Calculated properties

crystal	symmetry	functional	compression modulus [GPa]
GaSr₆N₅	P6₃/mcm	r2SCAN	67